- Cu₃(AsO₄)₂ [P-1]: HSE06 highest Cu on-site moment magnitude within atom-centered spheres 0.77 μB
- CsSrTiI₆ [P1]: HSE06 highest Ti on-site moment magnitude within atom-centered spheres 0.93 μB
- K₂NiCl₃F [Immm]: HSE06 highest Ni on-site moment magnitude within atom-centered spheres 1.69 μB
- ushkovite (MgFe₂(PO₄)₂(OH)₂·8H₂O): HSE06 highest Fe on-site moment magnitude within atom-centered spheres 4.09 μB
- ZrB₁₂H₁₂ [C2/c]: HSE06 highest Zr on-site moment magnitude within atom-centered spheres 0.72 μB
- CeIn₂GaI₆ [R3]: HSE06 highest Ce on-site moment magnitude within atom-centered spheres 1.01 μB
- KNa₂IrO₄ [I-4]: HSE06 highest Ir on-site moment magnitude within atom-centered spheres 0.69 μB, highest O on-site moment magnitude within atom-centered spheres 0.22 μB
- W₆PCl₁₇ [C2]: HSE06 highest W on-site moment magnitude within atom-centered spheres 1.10 μB
- Na₃LiNiSeO₆ [C2]: HSE06 highest Ni on-site moment magnitude within atom-centered spheres 1.70 μB
- Cu3(PO4)F3 [R3]: HSE06 highest Cu on-site moment magnitude within atom-centered spheres 0.78 μB
- Ba4CrTa3O12 [Im-3m]: HSE06 highest Cr on-site moment magnitude within atom-centered spheres 2.38 μB, highest Ta on-site moment magnitude within atom-centered spheres 0.24 μB
- Tl₂MnCr₃F₁₂ [R-3m]: HSE06 highest Mn on-site moment magnitude within atom-centered spheres 4.27 μB, highest Cr on-site moment magnitude within atom-centered spheres 2.69 μB
- Sr₁₁Re₄O₂₄ [I4₁/a]: HSE06 highest Re on-site moment magnitude within atom-centered spheres 0.41 μB
- Na₅PbO₅ [C2/m]: HSE06 highest O on-site moment magnitude within atom-centered spheres 0.30 μB
- Bi₂MgFeO₆ [R3]: HSE06 highest Fe on-site moment magnitude within atom-centered spheres 3.97 μB, highest O on-site moment magnitude within atom-centered spheres 0.26 μB, highest Bi on-site moment magnitude within atom-centered spheres 0.10 μB
- Li₂VP₂O₇ [P-1]: HSE06 highest V on-site moment magnitude within atom-centered spheres 2.28 μB